Calculated properties

Within r²SCAN, a Zn interstitial defect (Znᵢ) in RbFe₂P₂ in I4/mmm is found to have a volume that one added Zn atom takes up of 15.7 Å³ and a change of the cell's net moment with one Zn atom added of 0.43 μB.